Simulation summary

compound; symmetry; functional; result
manganese(II) niobate; Pbcn; r²SCAN; "shear modulus G 66 GPa; Young modulus 171 GPa"
SrRh6As4; P-6m2; r²SCAN; "shear modulus G 66 GPa; Young modulus 177 GPa"
SrIr2P2; C2/c; r²SCAN; "shear modulus G 40.8 GPa; Young modulus 112 GPa; Poisson ratio (ν) 0.37; density ρ 9.16 g/cm^3; K 145 GPa; universal elastic anisotropy index 2.1"
ScZr3C4; P2/c; r²SCAN; "shear modulus G 144 GPa; Young modulus 352 GPa; Poisson ratio (ν) 0.22; density ρ 5.86 g/cm^3; K 210 GPa; universal elastic anisotropy index 0.01"
HfTiNbPd; P4mm; r²SCAN; "shear modulus G 49.9 GPa; Young modulus 135 GPa; Poisson ratio (ν) 0.35; density ρ 10 g/cm^3; K 149 GPa; universal elastic anisotropy index 0.80"
Ca2BiSbO6; R3; r²SCAN; "shear modulus G 52.9 GPa; Young modulus 139 GPa; Poisson ratio (ν) 0.31; density ρ 5.92 g/cm^3; K 116 GPa; universal elastic anisotropy index 0.49"
Cu6GaGe; Pmm2; r²SCAN; "shear modulus G 54.3 GPa; Young modulus 145 GPa; Poisson ratio (ν) 0.34; density ρ 8.87 g/cm^3; K 147 GPa; universal elastic anisotropy index 0.08"
Sr3Po2Br2; R-3m; r2SCAN+rVV10; "shear modulus G 15 GPa; Young modulus 38 GPa"